PdCoO3 (space group R-3); PBEsol+DMFT; electronic heat capacity coefficient γ 18.380 mJ/(mol K²)
AlCu3 (space group Pm-3n); r2SCAN; energy above hull 51 meV/atom; cohesive energy 3.97 eV/atom; states at Fermi level 0.29 per eV per atom; unenhanced Sommerfeld coefficient 2.68 mJ/(mol K²); density 7.39 g/cm³
Rh3Sb (space group I4/mmm); r2SCAN; energy above hull 59 meV/atom; cohesive energy 4.94 eV/atom; states at Fermi level 0.57 per eV per atom; unenhanced Sommerfeld coefficient 5.36 mJ/(mol K²); density 11.74 g/cm³; formation energy with spin-orbit coupling -0.215 eV/atom
CoPtGe (space group P3m1); PBEsol+DMFT; electronic heat capacity coefficient γ 7.323 mJ/(mol K²)
GaCuRhTa(110) surface (space group F-43m), slab thickness = 4.3 Å; PBEsol+DMFT; electronic heat capacity coefficient γ 8.588 mJ/(mol K²)
Ni2HfB2 (space group I4/mmm); r2SCAN; energy above hull 32 meV/atom; cohesive energy 6.29 eV/atom; states at Fermi level 0.50 per eV per atom; unenhanced Sommerfeld coefficient 5.95 mJ/(mol K²); density 10.44 g/cm³; formation energy with spin-orbit coupling -0.676 eV/atom
VZn2O4 (space group Imma); harmonic phonons (r2SCAN, with PBEsol+U's Born charges); ratio of the lowest phonon gap's upper edge to its lower (1 if there is no gap) by r2SCAN 1.01; zero-point energy by r2SCAN 63.5 meV per atom; vibrational entropy at 298 K by r2SCAN 137.9 J/(mol K); harmonic heat capacity at 298 K by r2SCAN 136.5 J/(mol K)
SrMnGa2Ge (space group P4/mmm); r2SCAN; energy above hull 197 meV/atom; cohesive energy 3.22 eV/atom; states at Fermi level 0.32 per eV per atom; unenhanced Sommerfeld coefficient 3.75 mJ/(mol K²); density 5.60 g/cm³
Y2Te5O13 (space group P-1); r2SCAN+rVV10; isochoric heat capacity (50 K) 82 J/(mol K); isochoric heat capacity (100 K) 192 J/(mol K); isochoric heat capacity (200 K) 324 J/(mol K); isochoric heat capacity (298 K) 392 J/(mol K); isochoric heat capacity (600 K) 464 J/(mol K); isochoric heat capacity (1000 K) 486 J/(mol K)
2H-AlAuO2 (space group P6_3/mmc); PBEsol; lowest optical phonon at the zone centre (negative if imaginary) 58.36 cm⁻¹; mean linear thermal expansion coefficient at 300 K 6.880 10⁻⁶/K; thermal expansion coefficient across the c axis at 300 K 8.255 10⁻⁶/K; thermal expansion coefficient along the c axis at 300 K 4.130 10⁻⁶/K; mean Grüneisen parameter at 300 K 1.400; heat capacity at constant pressure at 300 K 74.72 J/(mol K)
Zr2Co3Ru (space group R-3m); r2SCAN; energy above hull 99 meV/atom; cohesive energy 5.59 eV/atom; states at Fermi level 0.84 per eV per atom; unenhanced Sommerfeld coefficient 11.82 mJ/(mol K²); density 8.69 g/cm³
Pt16Sn16S15 (space group R3); r2SCAN, harmonic; ratio of the lowest phonon gap's upper edge to its lower (1 if there is no gap) by r2SCAN 1.11; zero-point energy by r2SCAN 33.6 meV per atom; vibrational entropy at 298 K by r2SCAN 1523 J/(mol K)
InLa2Si2 (space group Pbam); ab initio molecular dynamics (r2SCAN, at a learned potential's melting point); heat of fusion by ab initio dynamics 133.5 kJ/mol; change of volume on melting 7.1 %; volume of the crystal at the calculated melting point, by ab initio dynamics 27.46 Å³ per atom; density of the melt at the calculated melting point, by ab initio dynamics 5.07 g/cm³; density of states at the Fermi level of the melt at the calculated melting point, by ab initio dynamics 0.63 per eV and atom
TaIrRuSe6 (space group Pmn2_1); PET-MAD, harmonic, on a structure that the potential relaxed and DFT didn't; ratio of the lowest phonon gap's upper edge to its lower (1 if there is no gap) by a learned potential 1.06; zero-point energy by a learned potential 29.8 meV per atom; vibrational entropy at 298 K by a learned potential 313.2 J/(mol K)
Pt2PdCo3 (space group Amm2); PBEsol+DMFT; electronic heat capacity coefficient γ 136.26 mJ/(mol K²)
Heusler AlCo2Nb, -0.8% equibiaxial strain in (001); PBEsol+DMFT; electronic heat capacity coefficient γ 27.932 mJ/(mol K²)